{"formula": "orthorhombic Ta5B6", "sg": "Cmmm, no. 65", "xc": "r2SCAN", "plasma frequency anisotropy ωp,mid/ωp,max along the principal axes": 0.96, "α_sol (flat surface) [%]": 40, "visible light transmission (VLT) at 10 nm film thickness [%]": 24.4, "localized surface plasmon resonance quality factor −ε1/ε2 at 555 nm": 0.01, "optical reflectivity at a wavelength of 555 nm [%]": 52, "555 nm reflectivity contrast between light polarizations [points]": 5}
{"formula": "CaAcZn2", "sg": "Fm-3m", "xc": "r2SCAN", "plasma frequency anisotropy ωp,mid/ωp,max along the principal axes": 1, "α_sol (flat surface) [%]": 36, "visible light transmission (VLT) at 10 nm film thickness [%]": 21, "localized surface plasmon resonance quality factor −ε1/ε2 at 300 nm": 0.361, "optical reflectivity at a wavelength of 300 nm [%]": 45, "300 nm reflectivity contrast between light polarizations [points]": 0}
{"formula": "trigonal Ga2Cu3Sc", "sg": "P-3m1, no. 164", "xc": "r2SCAN", "plasma frequency anisotropy ωp,mid/ωp,max along the principal axes": 0.90, "α_sol (flat surface) [%]": 32, "visible light transmission (VLT) at 10 nm film thickness [%]": 41, "localized surface plasmon resonance quality factor −ε1/ε2 at 633 nm": 1.12, "optical reflectivity at a wavelength of 633 nm [%]": 69, "633 nm reflectivity contrast between light polarizations [points]": 10}